With r2SCAN, we obtain for Al₂Ir (space group Pnma) a states at the Fermi level of 0.22 per eV per atom.
With r2SCAN, we obtain for Ag₆Ga₄Mg (space group P-6m2) a states at the Fermi level of 0.30 per eV per atom.
Calculations on Au₅Ba₅Zn₂ (space group C2/m) with r2SCAN yield a states at the Fermi level of 0.70 per eV per atom.
Calculations on As₂BaZn (space group I4/mmm) with r2SCAN+rVV10 yield a states at the Fermi level of 0.13 per eV per atom.
With r2SCAN, we obtain for Ag₄Ba₂In₃Mg (space group P-4m2) a states at the Fermi level of 0.70 per eV per atom.
Calculations on BaCdSb₂ (space group I4/mmm) with r2SCAN+rVV10 yield a states at the Fermi level of 0.15 per eV per atom.
With r2SCAN, we obtain for Hf4CoGa3 (space group Pmm2) a states at the Fermi level of 0.53 per eV per atom.
Calculations on La2O3-type N₃U₂ with r2SCAN yield a states at the Fermi level of 0.35 per eV per atom.
Calculations on Au₄In₃Y₂ (space group P-3m1) with r2SCAN yield a states at the Fermi level of 0.37 per eV per atom.
Calculations on In₄Mg₃Pd₄ (space group Immm) with r2SCAN yield a states at the Fermi level of 0.36 per eV per atom.
Calculations on Pd₂RhZn₃ (space group P4/mmm) with r2SCAN yield a states at the Fermi level of 0.21 per eV per atom.
Calculations on IrPdZn4 (space group C2/m) with r2SCAN yield a states at the Fermi level of 0.30 per eV per atom.
With r2SCAN, we obtain for Pd3Te2Se2 (space group C2/m) a states at the Fermi level of 0.46 per eV per atom.
Calculations on V₈W₃Zr (space group P3m1) with r2SCAN yield a states at the Fermi level of 0.53 per eV per atom.
With r2SCAN, we obtain for AsFeNb (space group Pnma) a states at the Fermi level of 0.55 per eV per atom.
With r2SCAN, we obtain for Rh3PdGe4 (space group Pm) a states at the Fermi level of 0.27 per eV per atom.
With r2SCAN, we obtain for Ca₈Ga₂Ge (space group C2/m) a states at the Fermi level of 0.38 per eV per atom.
With r2SCAN, we obtain for Ba2CuAu6Ge (space group R-3m) a states at the Fermi level of 0.42 per eV per atom.
Calculations on NiTe₂V (space group Pmna) with r2SCAN+rVV10 yield a states at the Fermi level of 0.20 per eV per atom.
With r2SCAN, we obtain for La6CoGa2 (space group P-62m) a states at the Fermi level of 1.24 per eV per atom.
Calculations on Sr2Ir3PtSb4 (space group P-4m2) with r2SCAN yield a states at the Fermi level of 0.46 per eV per atom.
With r2SCAN+rVV10, we obtain for Bi₃S₃Se (space group P2₁/m) a states at the Fermi level of 0.27 per eV per atom.
Calculations on Sc₂Sn₃Zn₆ (space group P-62m) with r2SCAN yield a states at the Fermi level of 0.22 per eV per atom.
Calculations on CuLaZn₂ (space group Cmcm) with r2SCAN yield a states at the Fermi level of 0.42 per eV per atom.